DFT results

crystal & space group & method & unit cell volume (Z = 2) [Å³] \\
\hline
LiMn4GaAs4 & I-42m & DFT-r2SCAN & 415.2 \\